Within r2SCAN+rVV10, tetragonal BaHgBr4 (I41/a) is found to have a unit cell volume of 827.3 Å³, a number of atoms in the cell of 24 and a volume per atom of 34.47 Å³.
tetragonal TaWN (P4/nmm) was studied in DFT-PBEsol, where its unit cell volume (6 atoms) equals 73.54 Å³.
LiIrNiGa (F-43m) was studied in DFT-HSE06, where its conventional cell volume equals 193.9 Å³ and its number of atoms in the cell equals 16.
cubic BaCuAl (P213) was studied in DFT-r2SCAN, where its unit cell volume (Z = 4) equals 319.6 Å³ and its volume per atom equals 26.63 Å³.
Within DFT-r2SCAN, hexagonal KV3Sb5 (P6/mmm) is found to have a cell volume V of 240.0 Å³ and a number of formula units Z of 1.
Within DFT-PBE, rhombohedral LiBiO3 (R-3) is found to have a unit cell volume (hexagonal axes) of 391.5 Å³ and a number of formula units Z of 6.
monoclinic Cs5KZnSe4 (Cc) was studied in PET-OMat-S (machine-learned potential), where its cell volume V (Z = 4) equals 1806 Å³.
Ba2Si (Fm-3m) was studied in CHGNet 0.3.0+D3(BJ) (machine-learned potential), where its unit cell volume (Z = 4) equals 482.3 Å³.
chalcopyrite CuGaS2 (I-42d) was studied in DFT-PBEsol, where its conventional cell volume equals 297.5 Å³ and its number of atoms in the cell equals 16.
Within DFT-HSE06, monoclinic CuScTeSe (P21/m) is found to have a conventional cell volume (Z = 2) of 198.6 Å³ and a volume per atom of 24.83 Å³.
Within DFT-HSE06, triclinic Zn7Be5Si6O24 (P1) is found to have a cell volume of 454.0 Å³ and a number of formula units Z of 1.
Within r2SCAN+rVV10, Cs2AgBiCl6 double perovskite (Fm-3m) is found to have a cell volume (Z = 4) of 1232 Å³ and a volume per atom of 30.79 Å³.